DFT results

At the PET-OMAD-S (machine-learned potential) level, β-lead difluoride (PbF2) (at 15 GPa) shows a lowest zone-center optical phonon frequency (negative if imaginary) of 193.8 1/cm, a directionally averaged linear coefficient of thermal expansion (CTE) at room temperature of 8.853 10⁻⁶/K, a macroscopic Grüneisen parameter at room temperature of 1.473, an isobaric heat capacity at room temperature of 69.06 J/(mol K) and an entropy at 298.15 K of 93.99 J/(mol K). Experimentally, PbF2 (beta, Fm-3m) at ambient pressure has a heat capacity of 74.27 J/(mol K) (298.15 K) and a standard entropy of 114.43 J/(mol K). Experimentally, PbF2 (fluorite, Fm-3m) at ambient pressure has a Grüneisen parameter of 2.08 (thermal expansion data). Experimentally, PbF2 (β, Fm-3m) at ambient pressure has a linear thermal expansion coefficient of 29 10⁻⁶/K (300 K).